Calculated properties

thallium gold sulfide (TlAuS) (Pnma, orthorhombic) | r²SCAN+rVV10 | unit cell volume: 303.1 Å³ | number of formula units Z: 4 | volume per atom: 25.26 Å³
tantalum cobalt boride (Ta<sub>3</sub>CoB<sub>4</sub>) (P-6m2, hexagonal) | r²SCAN | unit cell volume: 88.40 Å³ | number of formula units Z: 1
ZrSi3C2Ge2 (P3m1) | MACE-MPA-0 (machine-learned potential) (remark: doubtful: it relaxed to a cell whose proportions differ from the given one's by over 8%) | unit cell volume (8 atoms): 123.1 Å³
C14 ScMn2 (P63/mmc) | LDA | unit cell volume (Z = 4): 155.0 Å³
Cu2MgSiS4 (Pmn21) | r²SCAN | unit cell volume: 297.4 Å³ | number of formula units Z: 2
half-Heusler MgLiP (F-43m, cubic) | r²SCAN | unit cell volume: 215.3 Å³ | number of formula units Z: 4 | volume per atom: 17.94 Å³
cobalt plutonium bromide (Co<sub>2</sub>PuBr<sub>8</sub>) (C2/m, monoclinic) | r²SCAN+U+rVV10 | unit cell volume: 684.9 Å³ | number of formula units Z: 2 | volume per atom: 31.13 Å³
Fe<sub>3</sub>Na<sub>2</sub>SbO<sub>8</sub> (P4<sub>3</sub>32, cubic) | r²SCAN+U | unit cell volume (Z = 4): 673.7 Å³
copper magnesium sulfide (CuMgS<sub>2</sub>) (C2/m, monoclinic) | PET-OMAD-S (machine-learned potential) | unit cell volume (Z = 2): 136.3 Å³
intermetallic BaPtZnGa (R3m, rhombohedral) | PET-OMAD-S (machine-learned potential) | unit cell volume (hexagonal axes, Z = 3): 286.1 Å³ | volume per atom: 23.84 Å³
tin germanide (SnGe<sub>11</sub>) (C222, orthorhombic) | r²SCAN | unit cell volume: 571.1 Å³ | number of atoms in the cell: 24 | volume per atom: 23.79 Å³
Ga<sub>2</sub>TeSe (P3m1, trigonal) | sX-LDA | unit cell volume: 213.6 Å³ | number of atoms in the cell: 8
ScNiSn (F-43m) | MS2 | unit cell volume: 228.5 Å³ | number of formula units Z: 4
Rb2AgCl4 (I4/mmm) | HSE | unit cell volume: 421.7 Å³ | number of atoms in the cell: 14
TlHgI (P4/nmm) | HSE | unit cell volume (Z = 2): 279.1 Å³ | volume per atom: 46.52 Å³
Pb<sub>5</sub>S<sub>4</sub>Br<sub>2</sub> (C2/m, monoclinic) | r²SCAN+rVV10 | unit cell volume: 647.5 Å³ | number of formula units Z: 2
tellurium monoiodide (P-1, triclinic) | rev-vdW-DF2 (remark: doubtful: it relaxed to a cell whose proportions differ from the given one's by over 8%) | unit cell volume (Z = 4): 308.8 Å³
rubidium tellurite (C2/m, monoclinic) | r²SCAN | unit cell volume: 562.1 Å³ | number of atoms in the cell: 24 | volume per atom: 23.42 Å³
Na3Ca2BiO6 (Fddd) | r²SCAN | unit cell volume: 1281 Å³ | number of formula units Z: 8 | volume per atom: 13.34 Å³
Cs2SnI6 (Fm-3m) | LDA | unit cell volume (36 atoms): 1465 Å³
lanthanum cobaltite (Imma, orthorhombic) | MACE-MPA-0 (machine-learned potential) | unit cell volume (Z = 4): 239.7 Å³ | volume per atom: 11.98 Å³
strontium nickel manganese oxide (SrNiMnO<sub>4</sub>) (P2<sub>1</sub>/m, monoclinic) | r²SCAN | unit cell volume (Z = 2): 171.2 Å³ | volume per atom: 12.23 Å³
Na3Ag3CuCl8 (C2/m) | r²SCAN | unit cell volume (30 atoms): 679.8 Å³
Hf3Se5 (P31m) | r²SCAN+rVV10 | unit cell volume: 216.9 Å³ | number of atoms in the cell: 8
EuRbAs<sub>2</sub>O<sub>7</sub> (R3m, rhombohedral) | r²SCAN | unit cell volume (hexagonal axes, 33 atoms): 645.8 Å³
nickel iridium boride (Ni<sub>3</sub>Ir<sub>2</sub>B<sub>2</sub>) (C2/m, monoclinic) | r²SCAN | unit cell volume (Z = 2): 142.2 Å³
hafnium zirconium gold nitride (HfZr<sub>2</sub>Au<sub>2</sub>N<sub>2</sub>) (R-3m, rhombohedral) | r²SCAN | unit cell volume (hexagonal axes, 21 atoms): 323.0 Å³
lead mercury tin bromide (Pb<sub>2</sub>HgSnBr<sub>8</sub>) (P2/m, monoclinic) | r²SCAN+rVV10 | unit cell volume (Z = 1): 408.4 Å³ | volume per atom: 34.03 Å³
intermetallic HfTi<sub>2</sub>Rh<sub>4</sub>In (C2/m, monoclinic) | PET-OMAD-S (machine-learned potential) | unit cell volume (Z = 2): 247.5 Å³
strontium nickel gallium germanide (Sr<sub>2</sub>Ni<sub>4</sub>Ga<sub>3</sub>Ge) (P-4m2, tetragonal) | r²SCAN | unit cell volume: 175.2 Å³ | number of formula units Z: 1
Sn4C3Ge (R3m) | LDA | unit cell volume (hexagonal axes, Z = 3): 423.6 Å³
Nb3W6Ta2Mo (Immm) | PET-OMat-S (machine-learned potential) | unit cell volume: 405.2 Å³ | number of atoms in the cell: 24